r2SCAN+rVV10 on a learned potential's paths gives migration of the K vacancy in triclinic KC6O3NH2Cl2 [No. 2] (ion charge: 1, path: the easiest) an activation barrier for hopping of 0.42 eV.
HSE predicts that Zn4NiCuGa2 [P4/mmm] (remark: without LO-TO splitting) has a maximum zone-center phonon frequency (no LO-TO splitting) of 219 cm-1.
HSE predicts that GaAl3O6 [R-3] has a total magnetic moment per atom of 0.00 μB/atom.
GGA-PBEsol gives tetragonal InCuSiS4 [No. 82] a B0 of 45 GPa.